DFT results

[PBEsol] Sr3HgSb2O9 (space group P-3m1): volume of the conventional unit cell = 212.8 Å³, number of atoms in the cell = 15
[r2SCAN] Sr2CoRh2 intermetallic (space group P-3m1): volume of the conventional unit cell (Z = 1) = 143.6 Å³
[r²SCAN+rVV10] sodium lithium manganese sulfide NaLiMnS2 (space group Cm): volume of the conventional unit cell (10 atoms) = 186.1 Å³
[PET-OMat-S (machine-learned potential)] Ti2Au2AlGa intermetallic (space group P-4m2): volume of the conventional unit cell = 113.4 Å³, number of formula units Z = 1
[r2SCAN] Hg2Cd2S2TeSe (space group P4/mmm): volume of the conventional unit cell (8 atoms) = 187.4 Å³, volume per atom = 23.43 Å³
[SevenNet-0 (machine-learned potential)] BaO6Cl2 (space group Fdd2): volume of the conventional unit cell (Z = 8) = 1287 Å³
[r2SCAN] protactinium nickel carbide Pa2NiC2 (space group I4/mmm): volume of the conventional unit cell = 153.5 Å³, number of atoms in the cell = 10
[rev-vdW-DF2] GeBiSb3Te7 (space group P3m1): volume of the conventional unit cell (Z = 1) = 384.5 Å³